Simulation summary

compound & symmetry & theory & result \\
\hline
monoclinic ordered Sc$_{0.75}$In$_{0.25}$N & No. 10 & PET-OMat-S+D3(BJ) (machine-learned potential) & E$_{form}$ -1.54 eV atom⁻¹ \\
PdAl & P213 & DFT-LDA & mean density of states in a window of roughly ±0.2 eV centred on E$_{F}$ 0.267 states/eV per atom \\
monoclinic ordered In$_{0.5}$Al$_{0.5}$S & No. 15 & HSE06 hybrid DFT & calculated band gap E$_{g}$ 0.94 eV \\
orthorhombic LiFeO(PO$_{4}$) & No. 67 & r²SCAN+U & calculated band gap E$_{g}$ 0.00 eV \\